DFT results

Within PBEsol, a neutral C vacancy (site 3 of 5) in Si8C7Ge (space group Pmm2) (32-atom cell) is found to have a DOS near E$_{F}$ (about ±0.4 eV) of 0.098 states/eV per atom. A Cd$_\text{Ag}$ center in AgMoO$_{2}$(PO$_{4}$) (space group P2$_{1}$/c, no. 14) (site 4e at 0.37 0.7 0.86) was studied in HSE06 (remark: further charges may be stable), where its charge-state transition level (+/0) referenced to the VBM equals 2.42 eV and its charge-state transition level (+/0) under the CBM equals 0.93 eV. Sr$_{2}$PtCu (space group P2$_{1}$/m, no. 11) was studied in r2SCAN, where its bulk modulus B equals 42 GPa. Eu-151 Mossbauer data on Eu$_{4}$PdPt$_{3}$ (space group Pmm2, no. 25) was studied in r2SCAN, where its mean isomer shift δ with respect to EuF$_{3}$ equals -4.6 mm/s. CuAu-type InGaAs$_{2}$ (at 600 K) was studied in r2SCAN+rVV10, where its κ$_{L}$ equals 9.1 W/m·K, its κ$_{L}$ (isotopically pure) equals 9.1 W/m·K, its lattice thermal conductivity κ$_{L}$ for 100 nm grains equals 4.8 W/m·K, its lattice heat diffusivity equals 5.6 mm²/s, its C$_{V}$ per unit volume equals 1.62 MJ/(m³ K) and its anharmonic linewidth/frequency (heat-capacity-weighted, %) equals 1.9. Within r2SCAN with HSE06 band edges, a Sn$_\text{In}$ center in Mg$_{2}$InSbN$_{4}$ (space group Pmn2$_{1}$, no. 31) (in equilibrium with the phases into which the crystal would decompose) is found to have an E$_{f}$(q = +1, E$_{F}$ = E$_{VBM}$) of -1.58 eV and an E$_{f}$(q = 0, E$_{F}$ = E$_{VBM}$) of 0.63 eV. A dilute Cu impurity in TiB (space group Pnma, no. 62) was studied in r2SCAN (remark: it replaces B; with a chemical potential of -1.79 eV for the replaced atom), where its solution energy relative to the elemental solute equals 1.58 eV. Within r2SCAN, La$_{8}$NiAg$_{2}$ (space group C2/m, no. 12) is found to have a C44 of 21.0 GPa, a C55 of 12.9 GPa, a C66 of 15.3 GPa, a C15 of 1.8 GPa, a C25 of 1.7 GPa and a C35 of -7.4 GPa. Experiment gives unstrained SnS2 (CdI2 type (C6), P-3m1) a smallest direct gap of 2.88 eV (direct transition, optical absorption). 2H-SnS$_{2}$ (space group P$\bar{3}$m1, no. 164) (+1.2% shear strain between [1-100] and [11-20]) was studied in r2SCAN0, where its theoretical smallest direct gap equals 3.749 eV. Within r2SCAN+rVV10 with HSE06 band edges, LaOCl(001) (P4/nmm) on Cu$_{2}$O(110) (Pn$\bar{3}$m) is found to have a VBO (LaOCl relative to Cu$_{2}$O) of -3.89 eV and a CBO (LaOCl relative to Cu$_{2}$O) of -0.24 eV. The (100) surface of Ba4SrAu3 (space group Cc) (ending in Ba over Au) was studied in r2SCAN, where its work function equals 2.26 eV. Interstitial Mg in 2H-MoS2 (space group P63/mmc) (in the growth that favours it most) was studied in r2SCAN+rVV10 with HSE06 band edges (remark: further charges may be stable), where its E$_{f}$(q = +2, E$_{F}$ = E$_{VBM}$) equals 0.23 eV, its E$_{f}$(q = +1, E$_{F}$ = E$_{VBM}$) equals 1.40 eV and its E$_{f}$(q = 0, E$_{F}$ = E$_{VBM}$) equals 2.78 eV. Cl on O's site in brannerite-type MgV2O6 (space group C2/m) (site 4i at 0.35 0 0.89, in the growth that favours it most) was studied in r2SCAN with HSE06 band edges, where its E$_{f}$(q = +1, E$_{F}$ = E$_{VBM}$) equals -1.29 eV and its E$_{f}$(q = 0, E$_{F}$ = E$_{VBM}$) equals 1.36 eV. Within r2SCAN+SOC, a (001) thin film of Ti$_{2}$Rh$_{3}$ (about 8 Å thick, with Ir for the outermost Rh) is found to have a DOS near E$_{F}$ (about ±0.2 eV) of 0.993 states/eV per atom. Within r2SCAN+rVV10, SiCl2F3I (space group Cmce) is found to have an average volume per atom of 22.0 A^3/atom. Within r2SCAN, BaMgZnGa (space group R3m, no. 160) is found to have an average volume per atom of 27.9 A^3/atom.